Crystal  Space group  System  experiment  Functional  Remark  Result
ordered Rb₀.₅K₀.₅MgH₃  P4/mmm, tetragonal  -  -  r2SCAN  -  electric field gradient V_zz at Rb -0.078 ×10²¹ V/m²; Rb-site field-gradient asymmetry parameter 0.00; size of the Rb NMR quadrupolar coupling C_Q 0.252 MHz; Rb NQR frequency ν_NQR (highest line) 0.126 MHz; electric field gradient V_zz at K 0.031 ×10²¹ V/m²; K-site field-gradient asymmetry parameter 0.00
amorphous Ni50Pd50  -  -  -  r2SCAN  a learned potential made the glass; some cells are partly ordered; not converged  thermopower at room temperature 3.4 μV/K
Sr6N2BiAs  Fm-3m  on the lattice of Sr6N2BiSb  -  r2SCAN  -  hole effective mass m_h* harmonically averaged over directions 0.239 m_0
HfTiPd2W2  Imm2  -  -  PET-OMat-S (machine-learned potential)  -  lowest optical phonon frequency at Γ (imaginary shown as negative) -33.65 cm⁻¹
Ni10Ga6B  P-31m  -  -  r2SCAN  -  3d orbital population per Ni atom (occupied states) 8.9; occupied Ni 3d band centre relative to E_F -2.06 eV; 4s orbital population per Ga atom (occupied states) 1.2; occupied Ga 4s band centre relative to E_F -7.44 eV; 4p orbital population per Ga atom (occupied states) 2.5; occupied Ga 4p band centre relative to E_F -4.26 eV
Ba3GeO  Pnma  Ba migration by the vacancy mechanism, charge: 2, path: the easiest that leads in all three directions  -  r2SCAN+rVV10 on a learned potential's paths  -  energy barrier for 3D migration 0.47 eV
Mo₂O₅ (dimolybdenum pentoxide)  Pmmn, orthorhombic  at T = 600 K  -  r2SCAN+U+rVV10  -  50% quantile of the κ_L-weighted phonon frequency distribution for a 100 nm grain size 107 cm⁻¹; 90% quantile of the κ_L-weighted phonon frequency distribution for a 100 nm grain size 660 cm⁻¹
Ca₂Fe₂O₅ (dicalcium ferrite)  Fmmm, orthorhombic  -  Ca2Fe2O5 (Pnma): density = 4.026 g/cm³ (X-ray density, X-ray diffraction)  r2SCAN+U  -  distance to the convex hull 18 meV atom⁻¹; ρ_calc 4.00 g/cc
Zr-V-Ag compound ZrVAg  P4/nmm, tetragonal  Nb at the vanadium position, substituted fraction x = 1/8  -  PBEsol  -  density of states within about 0.4 eV of the Fermi energy 0.900 states/eV per atom
yttrium magnesium aluminum germanide YMgAlGe₂  P3m1, trigonal  -  -  r2SCAN  -  a-axis resistivity at room temperature 54 μΩ cm; ρ_c(300 K) 88 μΩ cm
Ba-Pt-Zn compound Ba₂PtZn₂  C2/m, monoclinic  -  -  r2SCAN  -  real part of the dielectric function at 633 nm -6.6; ε″(633 nm) 12
SnSi₂Ge₃  C2/m, monoclinic  (110) slab, 7.9 Å film with H-terminated surfaces  -  HSEsol  -  CBM depth below vacuum 3.3 eV
FrLuO2  P63/mmc  -  -  r2SCAN+D3(BJ)  -  V/N 18 Å³/atom
cubic SrF₂(111) on cubic TiN(100)  -  -  -  r2SCAN+rVV10  this method missed its lab check  film's out-of-plane static permittivity 6.39
monolayer MoSSe (Se side down) on NiAl(110)  -  -  -  r2SCAN+rVV10  -  unrelaxed separation energy per unit area 0.637 J m⁻²; interlayer spacing at the contact 2.52 angstrom; WF of the contact 4.87 eV; shift of the vacuum level caused by the 2D overlayer 0.266 eV
La-Co-Sn compound LaCoSn₃  I4mm, tetragonal  -  -  r2SCAN  -  λ_dip (reflectance) 470 nm; reflectance at the dip minimum 49 %
BiSeBr (bismuth selenide bromide)  Pnma, orthorhombic  -  -  r2SCAN and r2SCAN+rVV10  -  static relative permittivity 33
CaAl7  Fm-3m  -  -  r2SCAN  -  shear elastic modulus 49.6 GPa; E 121 GPa; ν 0.22; ρ_calc 2.66 g/cc; bulk modulus 71.6 GPa; A^U 0.14
lead ytterbium oxide Pb₃Yb₄O₁₂  P-1, triclinic  -  -  r2SCAN  -  mean net atomic charge of Pb from Bader analysis 2.13 e; mean net atomic charge of Yb from Bader analysis 2.17 e; mean net atomic charge of O from Bader analysis -1.26 e
Y3Pd3Zn8  Immm  -  -  r2SCAN  -  L* 83; redness (a*) -1; CIELAB b* 4; CIELAB chroma C* 4
copper telluride Cu₇Te  Fm-3m, cubic  -  -  PET-MAD-S 1.6 (machine-learned potential)  -  V/N 13 Å³/atom
Dy₅Ge₃B  P6₃/mcm, hexagonal  -  -  r2SCAN  -  Fermi-level DOS projected onto Dy 5d orbitals (per eV per Dy atom) 0.84; Fermi-level DOS projected onto Ge 4s orbitals (per eV per Ge atom) 0.011; Fermi-level DOS projected onto Ge 4p orbitals (per eV per Ge atom) 0.43; Fermi-level DOS projected onto B 2p orbitals (per eV per B atom) 1.13
ZrSnSe₃S  Pmn2₁, orthorhombic  -  -  r2SCAN+rVV10  -  elastic stiffness constant C11 122 GPa; elastic stiffness constant C12 28.6 GPa; elastic stiffness constant C13 10.8 GPa; elastic stiffness constant C22 74.0 GPa; elastic stiffness constant C23 9.0 GPa; elastic stiffness constant C33 31.0 GPa
FrSbO(OH)4  P-1  -  -  r2SCAN  -  theoretical minimum vertical gap between the valence and conduction bands 4.17 eV; theoretical SOC-corrected band gap 4.11 eV; theoretical lowest direct energy gap with spin–orbit effects 4.17 eV
CuCd(SeO₃)₂  P2₁/c, monoclinic  -  -  r2SCAN+U  -  2p orbital population per O atom (occupied states) 5.0; mean energy of the filled oxygen 2p states measured from the valence band edge -2.82 eV
Na₂MoO₃(SeO₃)  P2₁3, cubic  -  -  r2SCAN  -  elastic stiffness constant C11 71.1 GPa; elastic stiffness constant C12 34.9 GPa; elastic stiffness constant C44 30.8 GPa
SnPO₃F (stannous monofluorophosphate)  P2₁/c, monoclinic  F self-interstitial  -  r2SCAN+rVV10 with HSE06 band edges  -  zero-phonon line energy E_ZPL for capture of an electron by the defect with charge 0 3.30 eV; lattice reorganization energy λ (e⁻ capture, initial q = 0) 2.02 eV; emission maximum assuming radiative electron capture by a center of charge 0 1.28 eV; PL FWHM (300 K, electron capture, initial charge 0) 0.87 eV
platinum nickel fluoride PtNiF₂  R-3m, rhombohedral  -  -  r2SCAN+rVV10  -  net magnetization 0.5 μB per atom
W3O8  Pbam  -  -  r2SCAN+U  -  ⟨ω_ph⟩ 386 cm⁻¹; first-moment Debye temperature 740 K; width of the widest forbidden frequency range between phonon bands 14 cm⁻¹; vibrational zero-point energy 71.8 meV atom⁻¹; specific heat c_v at 298 K 0.298 J/g·K
SrY₂O₄ (strontium yttrate)  Fd-3m, cubic  antisite Sr on the Y sublattice  -  r2SCAN with HSE06 band edges  further charges may be stable  PL FWHM (300 K, electron capture, initial charge 0) 0.56 eV
cesium rhenium sulfide Cs₄Re₆S₁₃  C2/c, monoclinic  -  -  r2SCAN+rVV10 shifted to the HSE06 gap  -  theoretical absorption onset relative to the band gap 0.15 eV; photon energy at which the direct absorption coefficient reaches 10 μm⁻¹ 2.90 eV; α_dir(589 nm) 0.00 per μm; ideal PCE at 0.5 μm absorber thickness (direct transitions only) 14.7 %
ordered CuScSi₀.₅Ge₀.₅Se₄  C2, monoclinic  -  -  SevenNet-0+D3(BJ) (machine-learned potential)  -  formation energy per atom -0.7 eV atom⁻¹